Calculated properties

crystal & space group & case & functional & remark & result \\
\hline
BiInO$_{2}$ (bismuth indium oxide) & P6$_{3}$/mmc & p-type conduction & r2SCAN+SOC & The undoped crystal's own electrons and holes change the coefficient by 10 μV/K or more up to 10²¹ per cm³ at 300 K, up to 10²¹ at 600 K and up to 10²¹ at 900 K, and the second set's often at heavier doping and lower temperature too. Those values, of which some even have their sign reversed, hang on the overlap, and on giving electrons and holes the same relaxation time. r2SCAN can close a real gap & peak thermoelectric power factor per relaxation time at 300 K 0.013 ×10¹⁰ W/(m K² s); peak thermoelectric power factor per relaxation time at 600 K 0.055 ×10¹⁰ W/(m K² s); peak thermoelectric power factor per relaxation time at 900 K 0.13 ×10¹⁰ W/(m K² s) \\
Sr2Ca2BiSbO & I4mm & holes & r2SCAN+SOC & The undoped crystal's own electrons and holes change the coefficient by 10 μV/K or more up to 10¹⁸ per cm³ at 900 K, and the second set's often at heavier doping and lower temperature too. Those values hang on the gap, and on giving electrons and holes the same relaxation time. r2SCAN usually makes a gap too narrow. HSE06 gives these bands a gap of 0.90 eV & peak thermoelectric power factor per relaxation time at 300 K 4.7 ×10¹⁰ W/(m K² s); peak thermoelectric power factor per relaxation time at 600 K 12 ×10¹⁰ W/(m K² s); peak thermoelectric power factor per relaxation time at 900 K 19 ×10¹⁰ W/(m K² s) \\
cubic perovskite CsPbF$_{3}$ & - & n-type conduction & HSE06+SOC & - & peak thermoelectric power factor per relaxation time at 300 K 2.5 ×10¹⁰ W/(m K² s); peak thermoelectric power factor per relaxation time at 600 K 6.9 ×10¹⁰ W/(m K² s); peak thermoelectric power factor per relaxation time at 900 K 12 ×10¹⁰ W/(m K² s) \\
2-MnP$_{4}$ & - & n-type conduction & HSE06+SOC & - & peak thermoelectric power factor per relaxation time at 300 K 22 ×10¹⁰ W/(m K² s); peak thermoelectric power factor per relaxation time at 600 K 55 ×10¹⁰ W/(m K² s); peak thermoelectric power factor per relaxation time at 900 K 78 ×10¹⁰ W/(m K² s) \\
TlIO$_{4}$ & I4$_{1}$/a & p-type conduction & HSE06+SOC & - & peak thermoelectric power factor per relaxation time at 300 K 17 ×10¹⁰ W/(m K² s); peak thermoelectric power factor per relaxation time at 600 K 31 ×10¹⁰ W/(m K² s); peak thermoelectric power factor per relaxation time at 900 K 39 ×10¹⁰ W/(m K² s) \\
YRhTeO6 & P-31c & holes & HSE06+SOC & The holes are so heavy that they may hop rather than move in bands, which the calculation assumes & peak thermoelectric power factor per relaxation time at 300 K 16 ×10¹⁰ W/(m K² s); peak thermoelectric power factor per relaxation time at 600 K 16 ×10¹⁰ W/(m K² s); peak thermoelectric power factor per relaxation time at 900 K 16 ×10¹⁰ W/(m K² s) \\
cubic pyrochlore Sc$_{2}$Ge$_{2}$O$_{7}$ & - & p-type conduction & HSE06+SOC & - & peak thermoelectric power factor per relaxation time at 300 K 41 ×10¹⁰ W/(m K² s); peak thermoelectric power factor per relaxation time at 600 K 62 ×10¹⁰ W/(m K² s); peak thermoelectric power factor per relaxation time at 900 K 67 ×10¹⁰ W/(m K² s) \\
TlBr (thallium bromide) & Cmcm & n-type conduction & r2SCAN+SOC & - & maximum S²σ/τ at 300 K for abs(S) ≥ 100 μV/K 7.8 ×10¹⁰ W/(m K² s) \\
defect chalcopyrite MgGa$_{2}$Se$_{4}$ & - & n-type conduction & HSE06+SOC & - & peak thermoelectric power factor per relaxation time at 300 K 1.8 ×10¹⁰ W/(m K² s); peak thermoelectric power factor per relaxation time at 600 K 5.4 ×10¹⁰ W/(m K² s); peak thermoelectric power factor per relaxation time at 900 K 17 ×10¹⁰ W/(m K² s) \\
Fe$_{3}$Al$_{2}$Si$_{3}$ (iron aluminum silicide) & P$\bar{1}$ & p-type conduction & HSE06+SOC & - & peak thermoelectric power factor per relaxation time at 300 K 7.9 ×10¹⁰ W/(m K² s); peak thermoelectric power factor per relaxation time at 600 K 19 ×10¹⁰ W/(m K² s); peak thermoelectric power factor per relaxation time at 900 K 29 ×10¹⁰ W/(m K² s) \\
Ga$_{2}$TeSe$_{2}$ & Cc & p-type conduction & r2SCAN+SOC & - & peak thermoelectric power factor per relaxation time at 300 K 4.6 ×10¹⁰ W/(m K² s); peak thermoelectric power factor per relaxation time at 600 K 13 ×10¹⁰ W/(m K² s); peak thermoelectric power factor per relaxation time at 900 K 22 ×10¹⁰ W/(m K² s) \\
C$_{6}$H$_{6}$N$_{4}$O$_{3}$Pb & P$\bar{1}$ & p-type conduction & HSE06+SOC & - & peak thermoelectric power factor per relaxation time at 300 K 8.7 ×10¹⁰ W/(m K² s); peak thermoelectric power factor per relaxation time at 600 K 9.0 ×10¹⁰ W/(m K² s); peak thermoelectric power factor per relaxation time at 900 K 9.5 ×10¹⁰ W/(m K² s) \\
double perovskite LiSr$_{2}$ReO$_{6}$ & I4/m & n-type conduction & r2SCAN+SOC & - & peak thermoelectric power factor per relaxation time at 300 K 13 ×10¹⁰ W/(m K² s); peak thermoelectric power factor per relaxation time at 600 K 33 ×10¹⁰ W/(m K² s); peak thermoelectric power factor per relaxation time at 900 K 41 ×10¹⁰ W/(m K² s) \\
SrSn$_{3}$Se$_{4}$ (strontium tin selenide) & Pm & p-type conduction & r2SCAN+SOC & The undoped crystal's own electrons and holes change the coefficient by 10 μV/K or more up to 10¹⁸ per cm³ at 900 K, and the second set's often at heavier doping and lower temperature too. Those values hang on the gap, and on giving electrons and holes the same relaxation time. r2SCAN usually makes a gap too narrow. HSE06 gives these bands a gap of 0.83 eV & maximum S²σ/τ at 300 K for abs(S) ≥ 100 μV/K 3.6 ×10¹⁰ W/(m K² s); maximum S²σ/τ at 600 K for abs(S) ≥ 100 μV/K 7.8 ×10¹⁰ W/(m K² s); maximum S²σ/τ at 900 K for abs(S) ≥ 100 μV/K 26 ×10¹⁰ W/(m K² s) \\
BaCa(BO$_{3}$)F & Cm & p-type conduction & r2SCAN+SOC & - & peak thermoelectric power factor per relaxation time at 300 K 6.4 ×10¹⁰ W/(m K² s); peak thermoelectric power factor per relaxation time at 600 K 5.9 ×10¹⁰ W/(m K² s); peak thermoelectric power factor per relaxation time at 900 K 4.6 ×10¹⁰ W/(m K² s) \\
Ge3Te2Se & P3m1 & holes & HSE06+SOC & - & peak thermoelectric power factor per relaxation time at 300 K 13 ×10¹⁰ W/(m K² s); peak thermoelectric power factor per relaxation time at 600 K 40 ×10¹⁰ W/(m K² s); peak thermoelectric power factor per relaxation time at 900 K 73 ×10¹⁰ W/(m K² s) \\